DFT results

r²SCAN+rVV10 with HSE06 band edges run on MgZnSe2 (Cm), interstitial Se, in the growth that favours it most finished: ΔEf(q = +3) with the Fermi energy at the VBM = 1.61 eV, ΔEf(q = +2) with the Fermi energy at the VBM = 1.20 eV, ΔEf(q = +1) with the Fermi energy at the VBM = 1.40 eV, ΔEf(q = 0) with the Fermi energy at the VBM = 1.70 eV, ΔEf(q = -1) with the Fermi energy at the VBM = 4.64 eV, ΔEf(q = -2) with the Fermi energy at the VBM = 7.29 eV
r²SCAN with HSE06 band edges run on skutterudite IrP3 (Im-3, cubic), N substituting for P (NP), in the growth environment that most promotes this defect finished: ΔEf(q = 0) with the Fermi energy at the VBM = 3.04 eV, ΔEf(q = -1) with the Fermi energy at the VBM = 3.13 eV, ΔEf(q = -2) with the Fermi energy at the VBM = 3.63 eV
r²SCAN with HSE06 band edges run on BaPd(SO4)2 (C2/m), N on O's site, site 8j at 0.0 0.26 0.31, in the growth that favours it most finished: ΔEf(q = 0) with the Fermi energy at the VBM = 3.28 eV, ΔEf(q = -1) with the Fermi energy at the VBM = 5.79 eV
r²SCAN with HSE06 band edges run on As2CaMg2 (P-3m1, trigonal), Ca vacancy defect (VCa), in the growth environment that most promotes this defect finished: ΔEf(q = +2) with the Fermi energy at the VBM = 3.37 eV, ΔEf(q = 0) with the Fermi energy at the VBM = 2.58 eV, ΔEf(q = -1) with the Fermi energy at the VBM = 2.60 eV, ΔEf(q = -2) with the Fermi energy at the VBM = 2.71 eV
r²SCAN with HSE06 band edges run on Hf3O12SnSr4 (P-1, triclinic), interstitial H atom (H_i), in the growth environment that most promotes this defect finished: ΔEf(q = +1) with the Fermi energy at the VBM = -1.69 eV, ΔEf(q = -1) with the Fermi energy at the VBM = 6.63 eV
r²SCAN+rVV10 with HSE06 band edges run on I3Sc (R-3, rhombohedral), Zr substituting for Sc (ZrSc), in the growth environment that most promotes this defect finished: ΔEf(q = +1) with the Fermi energy at the VBM = -1.52 eV, ΔEf(q = 0) with the Fermi energy at the VBM = 0.40 eV, ΔEf(q = -1) with the Fermi energy at the VBM = 3.02 eV
r²SCAN with HSE06 band edges run on SrGaAlS4 (P4/nbm), Ho on Sr's site, in the growth that favours it most (remark: further charges may be stable) finished: ΔEf(q = +1) with the Fermi energy at the VBM = -1.45 eV, ΔEf(q = -1) with the Fermi energy at the VBM = 5.62 eV
r²SCAN with HSE06 band edges run on BeGe2N4Zn (I-4, tetragonal), interstitial H atom (H_i), in the growth environment that most promotes this defect finished: ΔEf(q = +1) with the Fermi energy at the VBM = -0.43 eV, ΔEf(q = -1) with the Fermi energy at the VBM = 5.88 eV